Ag2MoO4 (Fddd) / r2SCAN+rVV10 / unit cell volume (Z = 8): 831.0 Å³ / volume per atom: 14.84 Å³
Sn7Ge3Pb2 (No. 156) / MACE-MPA-0 (machine-learned potential) / conventional cell volume (12 atoms): 403.6 Å³ / volume per atom: 33.64 Å³
Yb5Ni4Sn10 (P4/mbm) / r2SCAN meta-GGA / unit cell volume: 848.2 Å³ / number of atoms in the cell: 38 / volume per atom: 22.32 Å³
Cd5HgSTe5 (No. 1) / SevenNet-0 (machine-learned potential) / cell volume: 416.1 Å³ / number of atoms in the cell: 12
LiAl(PO4)F (P-1) / r2SCAN meta-GGA / unit cell volume (Z = 2): 158.1 Å³ / volume per atom: 9.880 Å³
In2SnGeSe4 (No. 10) / DFT-LDA / cell volume: 189.4 Å³ / number of formula units Z: 1 / volume per atom: 23.67 Å³
Mo2MnB2 (P4/mbm) / r2SCAN meta-GGA / cell volume V: 106.7 Å³ / number of atoms in the cell: 10 / volume per atom: 10.67 Å³
magnesium diselenite (No. 15) / DFT (PBEsol) / unit cell volume (32 atoms): 423.4 Å³
RuRhSn4 intermetallic (No. 140) / r2SCAN meta-GGA / unit cell volume: 475.9 Å³ / number of formula units Z: 4 / volume per atom: 19.83 Å³
GaBNAs (P-6m2) / r2SCAN+D4 / volume of the unit cell (Z = 1): 64.62 Å³ / volume per atom: 16.15 Å³
15R-ZnS (R3m) / MACE-MPA-0+D3(BJ) (machine-learned potential) / volume of the unit cell (hexagonal axes): 585.0 Å³ / number of formula units Z: 15 / volume per atom: 19.50 Å³
Y2BiSbS6 (No. 6) / r2SCAN+SOC / cell volume: 238.4 Å³ / number of formula units Z: 1
NbRhPb (F-43m) / DFT (PBEsol) / unit-cell volume: 240.2 Å³ / number of formula units Z: 4
calcium rhodium hydride (Ca4Rh3H12) (No. 229) / r2SCAN+rVV10 / cell volume (38 atoms): 378.9 Å³ / volume per atom: 9.970 Å³
Sn3Se2Te4 (No. 156) / PBE+D3(BJ) / cell volume (9 atoms): 253.5 Å³
NbTa2Al6 intermetallic (No. 21) / r2SCAN meta-GGA / cell volume V: 299.4 Å³ / number of atoms in the cell: 18
Ta3In intermetallic (No. 223) / r2SCAN meta-GGA / cell volume: 148.7 Å³ / number of formula units Z: 2
barium titanium nitride (BaTiN2) (No. 129) / r2SCAN meta-GGA / unit cell volume (8 atoms): 127.7 Å³
B2 ScCu (No. 221) / BLYP / conventional cell volume (2 atoms): 35.74 Å³
CoIrPt4 (C2/m) / HISS (remark: doubtful) / volume of the unit cell: 175.8 Å³ / number of formula units Z: 2
CdSb2S3I2 (No. 12) / r2SCAN+D4 / volume of the unit cell: 958.7 Å³ / number of atoms in the cell: 32 / volume per atom: 29.96 Å³
Dy4GaSbS9 (Aea2) / r2SCAN+D4 / unit cell volume: 2596 Å³ / number of formula units Z: 8
AlBN2 (No. 156) / PET-MAD-S 1.6 (machine-learned potential) / unit-cell volume (4 atoms): 32.83 Å³
Y2Ir2Ga intermetallic (No. 71) / r2SCAN meta-GGA / volume of the conventional unit cell (Z = 2): 201.1 Å³ / volume per atom: 20.11 Å³